Computed values

Task: estimate the DFT (PBEsol) result for AuAsP2S7 (No. 5).
Answer: unit cell volume (Z = 2) 516.0 Å³ and volume per atom 23.46 Å³

Q: What does DFT (PBEsol) give for hexagonal InGaO3 (No. 194)?
A: The unit cell volume (Z = 2) is 115.2 Å³.